1. Ag₃BiO₃ in I4₁: r2SCAN 2p-projected electron count per O site in the occupied bands 5.0, band center ε_2p − E_VBM of occupied O states -3.25 eV